Simulation summary

When PbSi₃C₂Ge₂ in Cmm2, No. 35 is calculated with SevenNet-l3i5 (machine-learned potential) (remark: doubtful: it relaxed to a cell whose proportions differ from the given one's by over 8%), the cell volume is 282.4 Å³, the number of formula units Z is 2 and the volume per atom is 17.65 Å³. We ran rigid-ion Morse (force field) on ilmenite-type ZnGeO3 in R-3 and found that its cell volume (hexagonal axes) is 291.8 Å³, its number of atoms in the cell is 30 and its volume per atom is 9.727 Å³. When Zn₂SnSiAs₂P₂ in P1, No. 1 is calculated with DFT-HSE06, the cell volume (8 atoms) is 177.3 Å³. When NiTi₂ in Fm3̄m, No. 225 is calculated with SevenNet-l3i5 (machine-learned potential), the cell volume (12 atoms) is 198.0 Å³.